When Bi2CdO6 (P-31m, trigonal) is calculated with GGA-PBEsol, the cell volume is 127.3 Å³ and the number of atoms in the cell is 9.
When CoHfScSi2 (C2/m, monoclinic) is calculated with r²SCAN, the unit cell volume is 311.8 Å³ and the number of atoms in the cell is 20.
We ran GGA-PBEsol on brannerite-type zinc metavanadate and found that its conventional cell volume (Z = 2) is 196.7 Å³.
When ZnCuAs (F-43m, cubic) is calculated with GGA-PBE, the unit-cell volume is 206.8 Å³, the number of formula units Z is 4 and the volume per atom is 17.23 Å³.
We ran r²SCAN on PdRuLu2 (Fm-3m, cubic) and found that its unit cell volume (16 atoms) is 302.4 Å³.
We ran PET-OMat-S (machine-learned potential) on MoCr7 (I4/mmm) and found that its unit cell volume (16 atoms) is 194.4 Å³ and its volume per atom is 12.15 Å³.
When Ti5Rh4Co (P4/mmm, tetragonal) is calculated with DFT-LDA, the unit cell volume (10 atoms) is 138.1 Å³ and the volume per atom is 13.81 Å³.
We ran PET-OMat-S (machine-learned potential) on SiSn (F-43m, cubic) and found that its conventional cell volume is 223.9 Å³ and its number of atoms in the cell is 8.
We ran HSE on barium aluminum niobate (Fm-3m, cubic) and found that its unit-cell volume (40 atoms) is 501.7 Å³.
When ZnRh6Zr (P4/mmm, tetragonal) is calculated with r²SCAN, the volume of the unit cell is 115.8 Å³ and the number of formula units Z is 1.
We ran r²SCAN+U on NiLiNa2Cl6 (P1, triclinic) and found that its volume of the conventional unit cell is 215.2 Å³ and its number of atoms in the cell is 10.
We ran r²SCAN on NaZnAs (P4/nmm) and found that its unit cell volume (6 atoms) is 121.0 Å³.
When In2Pd3Zn (P4/mmm) is calculated with HSE, the volume of the conventional unit cell (Z = 1) is 98.45 Å³ and the volume per atom is 16.41 Å³.
When TeMoO6 (Cmmm) is calculated with PET-MAD-S 1.6 (machine-learned potential), the volume of the conventional unit cell is 706.0 Å³ and the number of formula units Z is 6.
When Cd4S3Se (P-4m2, tetragonal) is calculated with Stillinger-Weber (force field), the volume of the conventional unit cell is 204.2 Å³ and the number of formula units Z is 1.
We ran r²SCAN on Pt17La8Sb14 (I4cm, tetragonal) and found that its unit cell volume (156 atoms) is 3490 Å³.
We ran GGA-PBEsol on ScCoTe (F-43m) and found that its cell volume V (12 atoms) is 212.7 Å³.
When GeTeSe (Pna21, orthorhombic) is calculated with r²SCAN+rVV10, the cell volume V is 362.3 Å³ and the number of atoms in the cell is 12.
We ran r²SCAN+rVV10 on ZnBa2S3 (Pnma, orthorhombic) and found that its unit cell volume (Z = 4) is 634.3 Å³.
We ran r²SCAN+rVV10 on manganese diiodide (C2/m, monoclinic) and found that its unit cell volume (Z = 2) is 200.7 Å³.
We ran N12 on Ga2InP3 (P63mc, hexagonal) and found that its cell volume V is 257.8 Å³ and its number of formula units Z is 2.
When GaInZnSe3Te (P1, triclinic) is calculated with PET-OMAD-S (machine-learned potential), the cell volume V is 187.8 Å³ and the number of atoms in the cell is 7.
We ran r²SCAN on shandite (Pb2Ni3S2) and found that its unit cell volume (hexagonal axes, 21 atoms) is 373.6 Å³ and its volume per atom is 17.79 Å³.
We ran r²SCAN+rVV10 on LaCsGeTe4 (P21, monoclinic) and found that its unit cell volume is 543.8 Å³, its number of formula units Z is 2 and its volume per atom is 38.84 Å³.